PBE+D3(BJ) run on ordered GaSe0.5S0.5 (space group P-6m2, hexagonal) finished: unit cell volume (8 atoms) = 182.8 Å³
r²SCAN run on PdRa3NH3 (space group P63/m, hexagonal) finished: volume of the unit cell = 369.0 Å³, number of atoms in the cell = 16, volume per atom = 23.06 Å³
r²SCAN+rVV10 run on Sn3Sc5O (space group P63/mcm, hexagonal) finished: unit-cell volume = 356.8 Å³, number of atoms in the cell = 18, volume per atom = 19.82 Å³
r²SCAN run on RhNi3Y2B4C2 (space group C222, orthorhombic) finished: volume of the unit cell = 266.7 Å³, number of formula units Z = 2
MACE-MPA-0 (machine-learned potential) run on SnMg2GeO6 (space group R3, rhombohedral) finished: unit cell volume (hexagonal axes) = 324.4 Å³, number of formula units Z = 3
r²SCAN run on Na5AgCl6 (space group C2/m) finished: volume of the conventional unit cell (Z = 2) = 525.8 Å³
r²SCAN run on MoZrN (space group Pmn21, orthorhombic) finished: conventional cell volume = 82.58 Å³, number of formula units Z = 2
PET-OMat-S (machine-learned potential) run on MnMg3Te4 (space group P-4m2, tetragonal) finished: unit cell volume = 271.0 Å³, number of atoms in the cell = 8, volume per atom = 33.87 Å³
PBE+U run on Li4CrMnO6 (space group C2/c) finished: volume of the unit cell (48 atoms) = 416.2 Å³
CHGNet 0.3.0 (machine-learned potential) run on TaH2 (tantalum dihydride) (space group Fm-3m, cubic) finished: cell volume V (12 atoms) = 93.95 Å³
MACE-MPA-0 (machine-learned potential) run on Ru2Zr3HfN6 (space group P-3m1, trigonal) finished: unit cell volume = 140.7 Å³, number of formula units Z = 1
PET-OMAD-S (machine-learned potential) run on PtRh2Sc3 (space group P4/mmm, tetragonal) finished: volume of the unit cell = 99.07 Å³, number of atoms in the cell = 6, volume per atom = 16.51 Å³
rev-vdW-DF2 run on 2H-niobium(IV) telluride (space group P63/mmc, hexagonal) finished: unit cell volume = 161.5 Å³, number of atoms in the cell = 6
GGA-PBEsol run on KH2I (space group Pmmn, orthorhombic) finished: cell volume V (Z = 2) = 247.1 Å³, volume per atom = 30.89 Å³
r²SCAN+rVV10 run on LaAg2In (space group Fm-3m) finished: unit cell volume (Z = 4) = 366.6 Å³
rev-vdW-DF2 run on ordered PbSe0.5S0.5 (space group P4mm, tetragonal) finished: cell volume V = 111.9 Å³, number of atoms in the cell = 4, volume per atom = 27.97 Å³
GGA-PBEsol run on EuZrO2S (space group P4/mmm) finished: volume of the conventional unit cell (5 atoms) = 86.00 Å³
r²SCAN run on GaZn2Pt8 (space group C2/m, monoclinic) finished: conventional cell volume = 327.4 Å³, number of atoms in the cell = 22
r²SCAN run on AgNO3 (lunar caustic) (space group R-3c, rhombohedral) finished: cell volume (hexagonal axes, Z = 6) = 392.5 Å³
revPBE run on NiRu (space group P4/mmm) finished: unit cell volume = 25.14 Å³, number of atoms in the cell = 2
GGA-PBEsol run on TiHfN2S (space group I4mm, tetragonal) finished: unit-cell volume (Z = 2) = 180.3 Å³, volume per atom = 18.03 Å³
PET-OMat-S (machine-learned potential) run on PTeS2 (space group P1, triclinic) finished: volume of the unit cell = 275.0 Å³, number of formula units Z = 2
PET-OMAD-S (machine-learned potential) run on B2 AlIr finished: unit-cell volume = 26.71 Å³, number of atoms in the cell = 2
PET-OMAD-S (machine-learned potential) run on PbTiO3 (lead(II) titanate) (space group Amm2, orthorhombic) finished: volume of the conventional unit cell = 123.6 Å³, number of formula units Z = 2, volume per atom = 12.36 Å³